Simulation summary

With r²SCAN, we obtain for WMoN2 (Cc) a unit cell volume of 326.1 Å³, a number of formula units Z of 8 and a volume per atom of 10.19 Å³. With r²SCAN, we obtain for ThAl$_{3}$ (No. 194) a unit cell volume of 169.8 Å³ and a number of atoms in the cell of 8. With r²SCAN, we obtain for HgGaAlS$_{3}$Se (No. 1) a unit cell volume of 165.4 Å³ and a number of formula units Z of 1. Calculations on C$_{4}$H$_{12}$Br$_{6}$O$_{4}$Ta$_{2}$ (No. 2) with HSE06+D3 yield a unit cell volume of 431.0 Å³, a number of atoms in the cell of 28 and a volume per atom of 15.39 Å³. Calculations on fluorite TiO$_{2}$ (No. 225) with rSCAN yield a unit cell volume (Z = 4) of 110.2 Å³. Calculations on MoV$_{2}$C$_{2}$ (No. 166) with vdW-DF-cx yield a unit cell volume (hexagonal axes, Z = 3) of 158.8 Å³ and a volume per atom of 10.59 Å³. Calculations on SnMo$_{2}$S$_{5}$Se (No. 8) with r²SCAN+rVV10 yield a unit cell volume (18 atoms) of 374.4 Å³. With BEEF-vdW, we obtain for CsSnH (No. 40) a unit cell volume (Z = 4) of 441.5 Å³. Calculations on CaPtO$_{3}$ (No. 63) with HSE06 yield a unit cell volume of 226.9 Å³ and a number of atoms in the cell of 20. With PET-OMat-S (machine-learned potential), we obtain for Co5Cu2 (Immm) a unit cell volume of 155.6 Å³ and a number of formula units Z of 2. With r²SCAN, we obtain for Rb$_{2}$Eu(CO$_{3}$)$_{2}$ (No. 166) a unit cell volume (hexagonal axes) of 520.1 Å³, a number of atoms in the cell of 33 and a volume per atom of 15.76 Å³. With PBEsol, we obtain for Al$_{4}$As$_{3}$Sb (No. 6) a unit cell volume (8 atoms) of 195.3 Å³ and a volume per atom of 24.41 Å³.